Calculated properties

Compound; Symmetry; Case; Theory; Electron work function [eV]
(102) Y2Ru surface; No. 62; -; r2SCAN; 2.94
(10-11) C14 MgZn2 surface; -; top layer Mg, then MgZn; r2SCAN; 3.80
(110) Sc5Se4S surface; No. 87; 12.0 Å thick; rMS-RPBEl; 2.71
TbNb2Al4; I4/mmm; (112) surface; r2SCAN; 3.88